DFT results

Sc8CoGa3 (space group P63mc); r²SCAN; mean Sc Bader volume: 13.3 Å^3; mean Co Bader volume: 32.1 Å^3; mean Ga Bader volume: 34.0 Å^3
B4Mn2Sc (space group Immm, orthorhombic); r²SCAN; mean Sc Bader volume: 8.5 Å^3; mean Mn Bader volume: 9.9 Å^3; mean B Bader volume: 9.0 Å^3
Ga2GdMg3Y2Zn (space group Amm2, orthorhombic); r²SCAN; mean Gd Bader volume: 21.1 Å^3; mean Y Bader volume: 18.4 Å^3; mean Mg Bader volume: 8.6 Å^3; mean Zn Bader volume: 42.8 Å^3; mean Ga Bader volume: 38.5 Å^3
AlCu2GaLa (space group P4/nmm, tetragonal); r²SCAN; mean La Bader volume: 22.1 Å^3; mean Cu Bader volume: 20.1 Å^3; mean Ga Bader volume: 18.1 Å^3; mean Al Bader volume: 12.5 Å^3
Cu4InY5 (space group P4/mmm, tetragonal); r²SCAN; mean Y Bader volume: 17.0 Å^3; mean Cu Bader volume: 25.2 Å^3; mean In Bader volume: 33.3 Å^3
PdScZr (space group Cmcm, orthorhombic); r²SCAN; mean Sc Bader volume: 11.7 Å^3; mean Zr Bader volume: 20.2 Å^3; mean Pd Bader volume: 26.5 Å^3
BaLa4Cr4TiO15 (space group Cmmm); r2SCAN+U; mean Ba Bader volume: 20.0 Å^3; mean La Bader volume: 17.6 Å^3; mean Cr Bader volume: 7.1 Å^3; mean Ti Bader volume: 6.5 Å^3; mean O Bader volume: 11.4 Å^3
AgCa2Zn3 (space group Cm, monoclinic); r²SCAN; mean Ca Bader volume: 14.8 Å^3; mean Ag Bader volume: 28.0 Å^3; mean Zn Bader volume: 23.2 Å^3
AlBa2F9Zn (space group Pnma, orthorhombic); r²SCAN; mean Ba Bader volume: 23.2 Å^3; mean Zn Bader volume: 8.5 Å^3; mean Al Bader volume: 3.0 Å^3; mean F Bader volume: 13.6 Å^3
Cu3Ir2Ti4 (space group P-3m1, trigonal); r²SCAN; mean Ti Bader volume: 9.9 Å^3; mean Ir Bader volume: 24.0 Å^3; mean Cu Bader volume: 14.1 Å^3
Cu2MgZn6 (space group Immm, orthorhombic); r²SCAN; mean Mg Bader volume: 5.9 Å^3; mean Cu Bader volume: 13.7 Å^3; mean Zn Bader volume: 16.0 Å^3
Ir2MgSn (space group P4/mmm, tetragonal); r²SCAN; mean Mg Bader volume: 4.9 Å^3; mean Ir Bader volume: 21.7 Å^3; mean Sn Bader volume: 14.8 Å^3
Y2Cu3Al9 (space group C2/c); r²SCAN; mean Y Bader volume: 16.3 Å^3; mean Cu Bader volume: 21.1 Å^3; mean Al Bader volume: 15.3 Å^3
CoO4P (space group Pca21, orthorhombic); r2SCAN+U; mean Co Bader volume: 10.0 Å^3; mean P Bader volume: 2.8 Å^3; mean O Bader volume: 18.3 Å^3
Rb3MgH5 (space group I4/mcm); r²SCAN; mean Rb Bader volume: 29.9 Å^3; mean Mg Bader volume: 7.2 Å^3; mean H Bader volume: 18.9 Å^3
AuClK4O (space group Cmcm, orthorhombic); r2SCAN+rVV10; mean K Bader volume: 22.1 Å^3; mean Au Bader volume: 52.3 Å^3; mean O Bader volume: 19.4 Å^3; mean Cl Bader volume: 43.5 Å^3
CsAg4Mn3Cl12 (space group R32); r2SCAN+U+rVV10; mean Cs Bader volume: 41.2 Å^3; mean Ag Bader volume: 23.9 Å^3; mean Mn Bader volume: 10.7 Å^3; mean Cl Bader volume: 29.3 Å^3
Na2BaMn(PO4)2 (space group P-3m1); r2SCAN+U; mean Na Bader volume: 8.9 Å^3; mean Ba Bader volume: 22.6 Å^3; mean Mn Bader volume: 9.5 Å^3; mean P Bader volume: 2.8 Å^3; mean O Bader volume: 15.4 Å^3
Y2Ni3PdAs4 (space group P-4m2); r²SCAN; mean Y Bader volume: 15.3 Å^3; mean Ni Bader volume: 13.3 Å^3; mean Pd Bader volume: 18.1 Å^3; mean As Bader volume: 19.3 Å^3
InNbPd14 (space group P4/mmm, tetragonal); r²SCAN; mean Nb Bader volume: 12.5 Å^3; mean Pd Bader volume: 15.6 Å^3; mean In Bader volume: 13.9 Å^3
NbMo8 (space group I4/mmm); r²SCAN; mean Nb Bader volume: 14.4 Å^3; mean Mo Bader volume: 16.1 Å^3
Mo2W (space group Cmmm, orthorhombic); r²SCAN; mean W Bader volume: 16.7 Å^3; mean Mo Bader volume: 15.3 Å^3
Al2RhSr2 (space group R-3m, rhombohedral); r²SCAN; mean Sr Bader volume: 36.4 Å^3; mean Rh Bader volume: 40.8 Å^3; mean Al Bader volume: 19.1 Å^3
Rh3Pd2Pt3 (space group C2/m); r²SCAN; mean Rh Bader volume: 13.9 Å^3; mean Pd Bader volume: 14.0 Å^3; mean Pt Bader volume: 15.9 Å^3